DFT results

Crystal  Space group  Case  Functional  Remark  Result
orthorhombic Sc2Te3  Fddd, orthorhombic  H at an interstitial site (H_i), in the growth that favours it most  r²SCAN+rVV10 with HSE06 band edges  -  ΔE_f(q = +1) with the Fermi energy at the VBM 1.47 eV; ΔE_f(q = -1) with the Fermi energy at the VBM 2.09 eV
tetragonal ordered MgSe0.2S0.8  I4/mmm, tetragonal  native S interstitial (S_i), in the growth that favours it most  r²SCAN with HSE06 band edges  -  defect formation enthalpy with the Fermi energy at midgap 2.62 eV
KYSnBr6  P-31c  -  r²SCAN+rVV10  -  electron eff. mass (ab plane) 6.5 m₀; electron effective mass m_e* along the c direction 9.6 m₀
orthorhombic AgBiSCl2  Cmcm, orthorhombic  -  r²SCAN  -  distance to the convex hull 0.0 meV per atom; cohesive energy of the solid 2.90 eV/atom; volumetric mass density 5.73 g/cc; energy of formation including the spin-orbit interaction -0.690 eV/atom
Sr2RhCoSi2  P-4m2  +1.2% biaxial strain in the (001) plane  GGA-PBEsol  doubtful  strain energy E_s 2.592 meV per atom
monoclinic C5H3CuN5O2  C2/c, monoclinic  -  r²SCAN+rVV10  -  Néel temperature T_N 11 K; mean-field ordering temperature 32 K; Weiss temperature -1.4 K; spin-wave bandwidth 25 meV; maximum magnon velocity 6.5 km s⁻¹; lowest magnon velocity 0.55 km s⁻¹
gallium arsenide (100) covered by strontium peroxide (001)  -  -  r²SCAN+rVV10  -  W_sep 0.903 J m-2; smallest cross-interface atomic separation 1.82 Å; interface dipole -1.34 eV
(111) cubic Co3CdN surface  Pm-3m, cubic  terminated by a half-occupied layer of N, with Co3Cd beneath  r²SCAN  -  displacement of surface nitrogen atoms away from the middle of the slab -0.21 Å
orthorhombic ordered Sb2Se1.5S1.5  Pmc21, orthorhombic  -  r²SCAN+rVV10, for its lowest face  -  γ_s 0.23 J m-2
verneite (Na2Ca3Al2F14)  -  -  r²SCAN  -  Kurtz–Perry effective second-harmonic generation coefficient d_KP 0.03 pm/V; max. d_SHG (all polarizations parallel) 0.04 pm/V; real part of the refractive index 1.406; Miller's delta 0.034 pm/V
orthorhombic Ba3B2N4  P212121, orthorhombic  -  r²SCAN  signs depend on the cell's orientation  piezoelectric stress constant (e14) -0.09 C/m²; piezoelectric stress constant (e25) -0.23 C/m²; piezoelectric stress constant (e36) -0.22 C/m²
Pt-terminated PtCoO2 (0001) with a nickel (111) overlayer  -  -  r²SCAN+rVV10  -  W_sep 5.49 J m-2; W_adh (upper limit 2 × metal surface energy) 4.94 J m-2; wetting angle θ 0 °; metal–substrate distance 2.18 Å
monoclinic C6H4N2O7U  C2, monoclinic  -  r²SCAN+rVV10  -  nearest-neighbour O–H distance 0.99 Å; nearest-neighbour C–H distance 1.08 Å; nearest-neighbour C–O distance 1.23 Å; nearest-neighbour C–N distance 1.33 Å; nearest-neighbour U–O distance 1.77 Å
(130) orthorhombic HfS3 surface  Cmcm, orthorhombic  S-terminated, with S (out of HfS), Hf (out of HfS), S and S beneath, from the bulk band edges  r²SCAN+rVV10  -  E_vac − E_CBM 4.60 eV
orthorhombic C8H4F3NO3  Pnma, orthorhombic  -  r²SCAN+rVV10  -  number of electrons in occupied 2p states per N atom 2.0; N 2p-band center vs. VBM (occupied states) -7.10 eV; number of electrons in occupied 2p states per F atom 5.2; F 2p-band center vs. VBM (occupied states) -4.99 eV
orthorhombic ordered KRbTe0.5Se0.5  Imma, orthorhombic  -  GGA-PBEsol  -  volume 42.9 Å³ per atom
cubic NbRu2Al  Fm-3m, cubic  +1.6% uniaxial strain along [001]  optB86b-vdW  -  lowest optical phonon frequency at Γ (imaginary shown as negative) 194.6 cm⁻¹
lanthanum oxybromide/bismuth oxybromide bilayer  -  -  r²SCAN+rVV10  -  E_bind 10.3 meV Å⁻²; d_int 3.49 Å; interface dipole -0.0181 eV
tetragonal Cs3TlF6  I4/mmm, tetragonal  -  r²SCAN shifted to the HSE06 gap  -  direct absorption onset at α = 1 μm⁻¹ 5.91 eV; computed absorption threshold measured from the band-gap energy 0.80 eV; direct absorption onset at α = 10 μm⁻¹ 6.54 eV; direct optical absorption coefficient α at λ = 589 nm 0.00 per μm; photovoltaic efficiency limit of a 0.5 μm film from direct optical transitions 0.0 %
rhombohedral LiCr2SbO6  R3, rhombohedral  -  r²SCAN+U shifted to the HSE06 gap  -  static refractive index n(0) 2.05; ε_∞ 4.20; refractive index at a wavelength of 589 nm 2.10; optical anisotropy Δn in the long-wavelength limit 0.004; birefringence at a wavelength of 589 nm 0.001; Abbe no. 29
orthorhombic BaCu2CoSe4  Ama2, orthorhombic  -  r²SCAN  -  √⟨u²⟩ per Cartesian component for Ba at 298 K 0.123 Å; √⟨u²⟩ per Cartesian component for Cu at 298 K 0.123 Å; √⟨u²⟩ per Cartesian component for Co at 298 K 0.109 Å; √⟨u²⟩ per Cartesian component for Se at 298 K 0.118 Å
orthorhombic Ca8In2SiN4  Ibam, orthorhombic  -  r²SCAN  -  number of electrons in occupied 2p states per N atom 4.8; N 2p-band center vs. VBM (occupied states) -3.56 eV
cubic VCr  Pm-3m, cubic  -  r²SCAN  -  ω_p 6.53 eV; r.m.s. Fermi speed 4.69 ×10⁵ m/s; product of resistivity and mean free path 5.83 ×10⁻¹⁶ Ω m²; spin polarization P of the electric current -40 %
Nb3In  P4/mmm  -  r²SCAN  -  g(E_F) 0.54 per eV per atom
tetragonal SrMnPdAs2  I-4m2, tetragonal  -  r²SCAN  -  shear modulus 25.4 GPa; Young modulus 67.0 GPa; Poisson ratio 0.32; volumetric mass density 6.38 g/cc; inverse volume compressibility 58.0 GPa; universal anisotropy factor A_U 1.2
Cu3Si3B2  R-3m  -  r²SCAN  -  ΔH_f 0.29 eV/atom
monoclinic Sr4InSi  C2/c, monoclinic  -  r²SCAN  -  inverse volume compressibility 19.2 GPa
orthorhombic Rb2Cu2HfS4  C222, orthorhombic  +1.5% uniaxial strain along [001]  r²SCAN-L  -  strain energy E_s 0.518 meV per atom; uniaxial tensile stress (negative in compression) 0.970 GPa
ordered crystalline InGaZnO4  -  migration of the Ag interstitial, charge state +2, unpaired electrons: 1  r²SCAN  In r2SCAN a form with the displaced host atom further from the guest, or the host further rearranged, lies up to 0.2 eV below the lowest compact form; this method missed its lab check  migration energy E_m parallel to [0 1 0] 0.73 eV
trigonal WMo2Te2Se4  P3m1, trigonal  -  r²SCAN+rVV10  -  distance to the convex hull 39 meV per atom; cohesive energy of the solid 4.54 eV/atom; volumetric mass density 7.64 g/cc; energy of formation including the spin-orbit interaction -0.508 eV/atom
monoclinic Ho2NiB4O10  P21/c, monoclinic  at 300 K  r²SCAN+U  -  cubic force at classical thermal amplitudes (% of harmonic) 11; percentage contribution of four-phonon processes to the scattering of heat-carrying phonons 4; percent of lattice heat conduction due to interband phonon tunneling 5
tetragonal Ni6Ga2N  P4/mmm, tetragonal  -  r²SCAN  -  bulk resistivity times mean free path along the axis where the product is largest 21.2 ×10⁻¹⁶ Ω m²; spin polarization P of the electric current 2 %